Simulation summary

r²SCAN+U predicts that CuNiAuO4 (Imma) has an average volume per atom of 11 Å³ per atom.
r²SCAN+rVV10 gives Ga2ZrBr4Cl2 (C2/m) an average volume per atom of 30 Å³ per atom.
r²SCAN predicts that BaNi3Zn2 (P6/mmm) has an average volume per atom of 16 Å³ per atom.
r²SCAN+rVV10 gives Sr4As (Pm-3m) an average volume per atom of 47 Å³ per atom.